CsCl-type TmTl / PBE (remark: 4f moments left out) / total magnetic moment: 0.00 μB/formula unit
SrS3 (Pmmn, #59) / r2SCAN / net magnetic moment: 0.00 μB/formula unit
MnTiGeO5 (P-1, #2) / r²SCAN+U / net magnetic moment per formula unit: 0.00 μB
Tb2(CN2)NBr (Cmmm, #65) / r2SCAN (remark: 4f moments left out) / total spin moment: 0.00 μB per formula unit
LiBaCuF6 (P312, #149) / r2SCAN / net magnetic moment: 0.00 μB per formula unit
CsTi9B12Sb6 (P-31m, #162) / r²SCAN+rVV10 / total spin moment: 0.00 μB/formula unit
Y5HfN6 (C2/m, #12) / r2SCAN / magnetic moment: 0.00 μB/formula unit
TlTaO3 (I41md, #109) / r2SCAN / net magnetic moment: 0.00 μB/formula unit
AgMn2TlO4 (P63/mmc, #194) / r2SCAN (remark: another spin order may be lower) / net moment: 7.70 μB/formula unit
YPd2Be3 (Amm2) / r2SCAN / magnetic moment per formula unit: 0.00 μB
Fe3Ni6Cu (P21/m, #11) / r2SCAN / net magnetic moment: 13.34 μB per formula unit
ScMn3C2 (Amm2) / r2SCAN / magnetic moment: 6.81 μB/formula unit